* K<sub>3</sub>LaU<sub>2</sub>Te<sub>6</sub> (C2/m): r2SCAN+rVV10 hole mass (at 12° from a) 29 m_e, hole mass (along b) 33 m_e
* FeBe<sub>2</sub> (P3m1), (0001) surface: RPBE adsorption energy of N by RPBE -0.69 eV
* ordered ScHf<sub>0.5</sub>Zr<sub>0.5</sub>N<sub>2</sub> (P2/m): r²SCAN interband ε2 (3 eV) 1.9, interband ε2 (5 eV) 5.1
* Mg<sub>3</sub>Pd<sub>2</sub>Ag<sub>3</sub> (P-62m): r²SCAN formation energy -0.4 eV/atom
* KCaPuBr<sub>6</sub> (P-31c): r2SCAN+U nearest neighbours (Pu–Br) 2.89 Å, nearest neighbours (Ca–Br) 2.90 Å, nearest neighbours (K–Br) 3.31 Å
* CaMnGe<sub>2</sub>O<sub>7</sub> (C2), Pb<sub>Ge</sub>, 1 in 6: HSE06 lattice constant a 6.829 Å, lattice constant b 8.374 Å, lattice constant c 4.790 Å, mean distance from the doped site to its 4 nearest neighbours 2.047 Å, change in volume per atom 3.708 %
* hexagonal close-packed Zn: r2SCAN0 (remark: without LO-TO splitting) highest zone-center phonon frequency 131 cm-1; vs measured: highest zone-centre phonon 4.57 THz (hcp, 80 K, Γ3+ mode)
* ordered Mg<sub>0.5</sub>Cd<sub>0.5</sub>Te (P-3m1): r2SCAN+SOC computed band gap 0.0 eV
* Hf2ON2 (P1), Fe on Hf's site, site 1a at 0.53 0.76 0.72: r2SCAN with HSE06 band edges (remark: further charges may be stable) transition level below conduction band (+1/0) 2.83 eV, transition level above valence band (0/-1) 0.92 eV, transition level below conduction band (0/-1) 2.25 eV, transition level above valence band (-1/-2) 2.09 eV, transition level below conduction band (-1/-2) 1.08 eV
* Ba<sub>3</sub>Pd<sub>4</sub>Al<sub>2</sub> (C2/m): r²SCAN interband ε2 (3 eV) 7.5, interband ε2 (5 eV) 4.4
* Sc<sub>3</sub>NbO (Pm-3m): r²SCAN electrons per atom (filled shells, Sc 3d) 1.8, band centre from the Fermi level (filled shells, Sc 3d) -1.45 eV, electrons per atom (filled shells, Nb 4d) 4.5, band centre from the Fermi level (filled shells, Nb 4d) -0.89 eV, electrons per atom (filled shells, O 2p) 5.0, band centre from the Fermi level (filled shells, O 2p) -6.19 eV
* Ba<sub>2</sub>Mn<sub>2</sub>TiSi<sub>2</sub>O<sub>9</sub>(PO<sub>4</sub>) (P-1): r2SCAN+U energy above hull 30 meV/atom, density 4.33 g/cm³
* La<sub>2</sub>AlSn<sub>8</sub> (P4/mmm): r²SCAN width of hyperbolic range 0.00 eV, mean interband ε2 from 800 to 2500 nm 57
* Li<sub>4</sub>NpO<sub>5</sub> (I4/m): r2SCAN+rVV10 shear modulus 62 GPa, Young's modulus 152 GPa
* garnet Y<sub>3</sub>Al<sub>5</sub>O<sub>12</sub> (Ia-3d), Si<sub>i</sub> migration, q = +4: r²SCAN migration barrier (in all three dimensions) 2.01 eV
* MgSnF<sub>6</sub> (R-3), (11-20) surface, 13.3 Å film: OFR2 surface electron affinity 4.4 eV